| Compound | Theory | Remark | Result |
|---|---|---|---|
| IrO2(101) deposited on AlInAs2(100) [zincblende (110)] | r2SCAN+rVV10 with HSE06 band edges | this method failed a lab check: a barrier's change between two metals on one substrate | electron barrier height 0.88 eV; hole barrier height 0.52 eV |
| Sr on a GaSb(001) substrate | r2SCAN with HSE06 band edges | this method failed a lab check: a barrier's change between two contacts on one III–V crystal; this method failed a lab check: a barrier's change between two nitrides or other such compounds on Si or Ge | electron barrier height -0.152 eV; hole barrier height 0.690 eV |
| MoN(11-20) deposited on trigonal SiO2(10-10) | r2SCAN+rVV10 with HSE06 band edges | this method failed a lab check: a barrier's change between two metals on one substrate | electron barrier height 2.51 eV; hole barrier height 5.35 eV |
| Ni2Si on an InAs(001) substrate | r2SCAN with HSE06 band edges | this method failed a lab check: a barrier's change between two contacts on one III–V crystal; this method failed a lab check: a barrier's change between two nitrides or other such compounds on Si or Ge | electron barrier height -0.309 eV; hole barrier height 0.558 eV |
| TiN on a CdTe(110) substrate | r2SCAN with HSE06 band edges | this method failed a lab check: a barrier's change between two contacts on one III–V crystal; this method failed a lab check: a barrier's change between two nitrides or other such compounds on Si or Ge | electron barrier height 0.333 eV; hole barrier height 0.910 eV |
| Nb on a ZnSe(001) substrate | r2SCAN with HSE06 band edges | this method failed a lab check: a barrier's change between two contacts on one III–V crystal; this method failed a lab check: a barrier's change between two nitrides or other such compounds on Si or Ge | electron barrier height 1.04 eV; hole barrier height 1.25 eV |
| Pnma Ru4Si3(001) on P-3m1 MgI2(0001) | r2SCAN+rVV10 with HSE06 band edges | this method failed a lab check: a barrier's change between two metals on one substrate | electron barrier height 1.21 eV; hole barrier height 2.93 eV |
| Ru(0001) on SrHfO3(001) (orthorhombic perovskite structure) | r2SCAN+rVV10 with HSE06 band edges | - | electron barrier height 2.12 eV |